Computed values

We ran r²SCAN on In2Ni2Sc [P4/nmm, no. 129] and found that its Ni–In nearest-neighbor distance is 2.47 Å and its Sc–Ni nearest-neighbor distance is 2.92 Å.

When AsHgO6Pt [P-31c, no. 163] is calculated with r²SCAN, the As–O nearest-neighbor distance is 1.85 Å, the Pt–O nearest-neighbor distance is 1.97 Å and the Hg–O nearest-neighbor distance is 2.35 Å.

We ran r²SCAN on Ag3Ga4La2Mg [P-4m2, no. 115] and found that its Ag–Ga nearest-neighbor distance is 2.54 Å, its Mg–Ga nearest-neighbor distance is 2.71 Å and its La–Ga nearest-neighbor distance is 3.36 Å.

When BaAu2GaGe [I-4m2] is calculated with r²SCAN, the Au–Ga nearest-neighbor distance is 2.63 Å, the Au–Ge nearest-neighbor distance is 2.63 Å and the Ba–Ga nearest-neighbor distance is 3.57 Å.

We ran r²SCAN+U on Na2NiOsO6 [P21/c] and found that its Os–O nearest-neighbor distance is 1.85 Å, its Ni–O nearest-neighbor distance is 2.02 Å and its Na–O nearest-neighbor distance is 2.32 Å.

We ran r²SCAN on HfIrZn11 [C2/m, no. 12] and found that its minimum Zn–Zn interatomic distance is 2.51 Å, its Ir–Zn nearest-neighbor distance is 2.53 Å and its Hf–Zn nearest-neighbor distance is 3.03 Å.

We ran r²SCAN+rVV10 on Cl8PaPbTl2 [Pmmm, no. 47] and found that its Pa–Cl nearest-neighbor distance is 2.73 Å, its Pb–Cl nearest-neighbor distance is 2.98 Å and its Tl–Cl nearest-neighbor distance is 3.10 Å.

When Tl4Dy3TmS8 [R-3m] is calculated with r²SCAN+rVV10, the Tm–S nearest-neighbor distance is 2.71 Å, the Dy–S nearest-neighbor distance is 2.74 Å and the Tl–S nearest-neighbor distance is 3.20 Å.

We ran r²SCAN on AgAu9Pd2 [P4/mmm, no. 123] and found that its minimum Au–Au interatomic distance is 2.87 Å, its Pd–Au nearest-neighbor distance is 2.87 Å and its Ag–Au nearest-neighbor distance is 2.90 Å.

We ran r²SCAN on Sr4Al3Si [Pmm2] and found that its minimum Al–Al interatomic distance is 2.62 Å, its Al–Si nearest-neighbor distance is 2.63 Å and its Sr–Al nearest-neighbor distance is 3.37 Å.

When HfMgPdRh [F-43m, no. 216] is calculated with r²SCAN, the Hf–Rh nearest-neighbor distance is 2.77 Å, the Mg–Pd nearest-neighbor distance is 2.77 Å and the Mg–Rh nearest-neighbor distance is 2.77 Å.

When Ag4Pd3Pt [Immm, no. 71] is calculated with r²SCAN, the minimum Ag–Ag interatomic distance is 2.76 Å, the Pd–Ag nearest-neighbor distance is 2.76 Å and the Pd–Pt nearest-neighbor distance is 2.76 Å.

When C12H12ClCuN5O6 [P-1, no. 2] is calculated with r²SCAN+rVV10, the O–H nearest-neighbor distance is 0.97 Å, the C–H nearest-neighbor distance is 1.08 Å, the minimum N–N interatomic distance is 1.32 Å, the C–N nearest-neighbor distance is 1.33 Å, the O–Cl nearest-neighbor distance is 1.44 Å and the Cu–N nearest-neighbor distance is 1.94 Å.

When NbTa2Ti5 [Fmm2, no. 42] is calculated with r²SCAN, the Ti–Nb nearest-neighbor distance is 2.79 Å, the Ti–Ta nearest-neighbor distance is 2.79 Å and the minimum Ti–Ti interatomic distance is 2.80 Å.

When BiHf7 [I4/mmm, no. 139] is calculated with r²SCAN, the Hf–Bi nearest-neighbor distance is 3.11 Å and the minimum Hf–Hf interatomic distance is 3.11 Å.

When ordered Mg0.5Hg0.5Se [I-42d, no. 122] is calculated with r²SCAN+rVV10, the Mg–Se nearest-neighbor distance is 2.56 Å and the Hg–Se nearest-neighbor distance is 2.67 Å.